According to r2SCAN+D3(BJ), MgY₄Zn₂Al (R3̄m) has a volume of the unit cell (hexagonal axes, 24 atoms) of 568.0 Å³. At the r2SCAN+rVV10 level, PuF₅ (plutonium(V) fluoride) (I4/m) shows a volume of the unit cell (12 atoms) of 176.2 Å³ and a volume per atom of 14.68 Å³.